Simulation summary

We ran r²SCAN on Mg<sub>2</sub>PtIn<sub>8</sub> in P4/mmm and found that its permittivity at 633 nm (ε1) is -35 and its permittivity at 633 nm (ε2) is 24.
We ran r²SCAN+rVV10 on La3SeS3 in R-3 and found that its mean Bader charge (La) is 1.79 e, its mean Bader charge (Se) is -1.27 e and its mean Bader charge (S) is -1.36 e.